Calculated properties

Task: estimate the r2SCAN result for LaMgPt (P-62m).
Answer: lightness (L*) 81, CIELAB red-green coordinate a* -4, CIELAB yellow-blue coordinate b* 17 and chroma C* 18

Q: What does r2SCAN+rVV10 give for Bi<sub>2</sub>GeS<sub>4</sub> (R-3m)?
A: The rigidity modulus is 25.0 GPa, the elastic modulus (E) is 61.9 GPa, the Poisson's ratio (μ) is 0.24, the ρ is 6.05 g/cm³, the bulk modulus under hydrostatic loading is 36.3 GPa and the A<sub>U</sub> is 1.4.

Task: estimate the HSE06 result for the (100) facet of Ba<sub>2</sub>HoInSe<sub>5</sub> (Cmc2<sub>1</sub>) (terminated by a half layer of Ba<sub>2</sub>HoInSe<sub>5</sub> over Ba<sub>2</sub>HoInSe<sub>5</sub>, from the bulk band edges) (remark: 4f levels left out).
Answer: conduction band minimum below the vacuum level 3.23 eV

Q: What does r2SCAN+rVV10 give for Mg<sub>2</sub>In<sub>2</sub>S<sub>5</sub> (P-3m1)?
A: The per-atom electron population of the occupied In(5s) states is 0.9, the centroid of the occupied In 5s PDOS (E<sub>VBM</sub> = 0) is -6.62 eV, the per-atom electron population of the occupied In(5p) states is 1.5, the per-atom electron population of the occupied S(3p) states is 5.0 and the centroid of the occupied S 3p PDOS (E<sub>VBM</sub> = 0) is -2.19 eV.

Task: estimate the r2SCAN+rVV10 with HSE06 band edges result for P<sub>Se</sub> in InSbSe (Pm) (1a site at x = 0.6, y = 0, z = 0.86, growth conditions giving the lowest defect formation energy).
Answer: defect formation energy at the valence band maximum (q = 0) 1.19 eV and defect formation energy at the valence band maximum (q = -1) 1.31 eV

Task: estimate the r2SCAN result for KNaThF6 (P-3).
Answer: ratio of bulk modulus to shear modulus 2.31, longitudinal wave speed c<sub>L</sub> 3.78 km/s, transverse acoustic velocity 1.98 km/s, v<sub>m</sub> 2.22 km/s, characteristic Debye temperature Θ 268 K and minimum lattice contribution to the thermal conductivity 0.71 W/(m·K)

Task: estimate the r2SCAN result for Ca<sub>10</sub>Si<sub>6</sub>F (I-42m) (remark: metallic, and in good metals electrons carry most of the heat).
Answer: ratio of bulk modulus to shear modulus 1.66, longitudinal wave speed c<sub>L</sub> 6.05 km/s, transverse acoustic velocity 3.50 km/s, v<sub>m</sub> 3.89 km/s, characteristic Debye temperature Θ 395 K and minimum lattice contribution to the thermal conductivity 0.85 W/(m·K)

Task: estimate the rigid-ion Morse (force field) result for Ba<sub>3</sub>Ti<sub>2</sub>O<sub>7</sub> (Imm2) (remark: doubtful; without LO-TO splitting).
Answer: highest-frequency Γ mode without LO–TO splitting 696 cm^-1

Task: estimate the r2SCAN+rVV10 with HSE06 band edges result for a monoclinic HfS<sub>3</sub>(001)/cubic HoN(100) heterostructure (remark: 4f levels left out).
Answer: ΔE<sub>v</sub> (HfS<sub>3</sub> relative to HoN) -1.43 eV and ΔE<sub>c</sub> (HfS<sub>3</sub> relative to HoN) -0.326 eV

Task: estimate the r2SCAN result for GaZr<sub>3</sub>N<sub>2</sub> (P6<sub>3</sub>/mmc).
Answer: Ga 4s partial density of states at the Fermi level per eV per Ga atom 0.010, Ga 4p partial density of states at the Fermi level per eV per Ga atom 0.12, Zr 4d partial density of states at the Fermi level per eV per Zr atom 0.77 and N 2p partial density of states at the Fermi level per eV per N atom 0.10

Task: estimate the PET-MAD-S 1.6 (machine-learned potential) result for Sc<sub>3</sub>As<sub>2</sub>S (Immm).
Answer: compression modulus 85 GPa

Q: What does r2SCAN+rVV10 give for ZrV<sub>2</sub>Te<sub>6</sub> (C2/m)?
A: The Zr 4d partial density of states at the Fermi level per eV per Zr atom is 0.28, the V 3d partial density of states at the Fermi level per eV per V atom is 1.01, the Te 5s partial density of states at the Fermi level per eV per Te atom is 0.011 and the Te 5p partial density of states at the Fermi level per eV per Te atom is 0.35.

Task: estimate the r2SCAN result for Rh<sub>2</sub>PdB<sub>2</sub> (Cc).
Answer: stiffness coefficient c<sub>46</sub> -9.4 GPa

Q: What does r2SCAN give for calcite-type zinc(II) carbonate (calculated at 300 K)?
A: The frequency below which phonons contribute 50% of κ<sub>L</sub> in 100 nm grains is 104 cm^-1 and the frequency below which phonons contribute 90% of κ<sub>L</sub> in 100 nm grains is 256 cm^-1.

Q: What does r2SCAN + spin-orbit coupling give for Sr<sub>2</sub>Ca<sub>2</sub>P<sub>2</sub>O (I4/mmm)?
A: The a-axis Seebeck coefficient α<sub>a</sub> (undoped, T = 900 K) is -380 uV/K and the Seebeck tensor component S<sub>cc</sub> at 900 K without doping is -418 uV/K.

Q: What does r2SCAN+rVV10 give for InGa<sub>3</sub>Te<sub>4</sub> (P6<sub>3</sub>mc)?
A: The energy above the hull (EAH) is 17 meV/atom, the E<sub>coh</sub> per atom is 3.12 eV atom⁻¹, the ρ is 5.47 g/cm³ and the DFT+SOC formation energy is -0.398 eV atom⁻¹.

Task: estimate the r2SCAN + spin-orbit coupling result for conduction-band electrons in SrSnSi<sub>3</sub>O<sub>9</sub> (P-6c2).
Answer: maximum power factor divided by relaxation time at 300 K 3.0 ×10¹⁰ W/(m K² s), maximum power factor divided by relaxation time at 600 K 7.9 ×10¹⁰ W/(m K² s) and maximum power factor divided by relaxation time at 900 K 15 ×10¹⁰ W/(m K² s)

Task: estimate the r2SCAN result for PbYIO<sub>6</sub> (P-31c).
Answer: compression modulus 86 GPa

Q: What does r2SCAN+U shifted to the HSE06 gap give for NaFeP<sub>2</sub>O<sub>7</sub> (P2<sub>1</sub>/c)?
A: The E<sub>onset</sub> (direct absorption, α = 1/μm) is 4.12 eV, the calculated E<sub>onset</sub> − E<sub>g</sub> is 0.02 eV, the E<sub>onset</sub> (direct absorption, α = 10/μm) is 4.25 eV, the direct contribution to the absorption coefficient at 589 nm is 0.00 per μm and the ideal solar cell efficiency for a 0.5 μm thick absorber with direct absorption only is 0.0 %.

Task: estimate the r2SCAN with HSE06 band edges result for CaHf/a-ZrO<sub>2</sub> (remark: a learned potential made the glass; doubtful).
Answer: E<sub>F</sub> − E<sub>v</sub> at the interface 4.38 eV

Q: What does r2SCAN give for Er<sub>2</sub>Ni<sub>12</sub>P<sub>7</sub> (P-6)?
A: The bare plasma frequency ω<sub>pl</sub> is 1.91 eV, the root-mean-square Fermi velocity is 1.87 ×10⁵ m/s, the ρ<sub>0λ</sub> product is 28.6 ×10⁻¹⁶ Ω m², the smallest principal plasma frequency is 1.18 eV, the maximum plasma frequency is 2.85 eV and the ρλ product along the best axis is 14.0 ×10⁻¹⁶ Ω m².

Q: What does r2SCAN give for FePdS (P2<sub>1</sub>/m)?
A: The ρ is 7.52 g/cm³, the decomposition energy (negative if stable) is 218 meV/atom, the E<sub>coh</sub> per atom is 4.09 eV atom⁻¹ and the D(E<sub>F</sub>) is 0.32 per eV per atom.

Task: estimate the PBEsol + spin-orbit coupling result for L12 TaIr3 (Pm-3m).
Answer: maximum phonon energy 27 meV

Q: What does r2SCAN give for SrCa<sub>2</sub>F<sub>7</sub> (C2/m)?
A: The stiffness coefficient c<sub>11</sub> is 119 GPa, the stiffness coefficient c<sub>12</sub> is 50.0 GPa, the stiffness coefficient c<sub>13</sub> is 55.6 GPa, the stiffness coefficient c<sub>22</sub> is 110 GPa, the stiffness coefficient c<sub>23</sub> is 46.5 GPa and the stiffness coefficient c<sub>33</sub> is 111 GPa.

Task: estimate the r2SCAN+U result for LiMnTiO<sub>4</sub> (C2/c).
Answer: effective mass of holes in the b direction 2.7 m0, valence-band hole effective mass at an angle of 5° to the reciprocal axis a* 3.9 m0 and m<sub>h</sub> at 5° to [001] 5.9 m0

Task: estimate the r2SCAN+U result for Mn<sub>3</sub>WO<sub>6</sub> (R-3).
Answer: average linear thermal expansion coefficient at 300 K 11.5 ppm/K, mean CLTE, 300 K to 1000 K 12.7 ppm/K, α<sub>L</sub> (full QHA, 300 K) 12.3 ppm/K, Gruneisen constant at 300 K 1.65, thermal pressure coefficient γ<sub>V</sub> at 300 K 4.6 MPa/K and zero-point lattice expansion ΔV/V 0.73 % of volume

Q: What does LDA give for an isolated sheet of B<sub>2</sub>NP (at the lattice parameters of B<sub>2</sub>NAs)?
A: The valence band maximum below the vacuum level is 5.65 eV.

Task: estimate the r2SCAN result for Al on Si's site next to a vacancy of N in Si2N2O (Cmc21) (remark: Al_Si–v_N can rearrange into a lower defect).
Answer: charge-state transition level (0/-) referenced to the VBM 3.46 eV and charge-state transition level (-/2-) referenced to the VBM 4.16 eV

Task: estimate the HSE12s result for La2MgScNi4Ga4 (C2/m).
Answer: density of states within about 0.4 eV of the Fermi energy 0.637 states/eV per atom and enthalpy of mixing ΔH<sub>mix</sub> from the P-3m1 end members LaScNi<sub>2</sub>Ga<sub>2</sub> and LaMgNi<sub>2</sub>Ga<sub>2</sub> 13.34 meV/atom

Q: What does r2SCAN give for ScNi6Si6 (P-31m)?
A: The length of lattice vector a is 4.895 Å and the unit-cell parameter c is 7.543 Å.

Q: What does PBEsol give for Sr<sub>2</sub>AuSb (Fm-3m)?
A: The min. optical phonon freq. at Γ (imag. as negative) is 44.44 cm^-1, the average lattice thermal conductivity at 300 K is 0.806 W/(m·K) and the κ<sub>l</sub>,avg (300 K, no isotope scattering) is 0.807 W/(m·K).

Q: What does HSE06 give for a chemically disordered alloy of Ni<sub>0.25</sub>Mg<sub>0.75</sub>O (Fm-3m)?
A: The calculated E<sub>gap</sub> is 5.22 eV.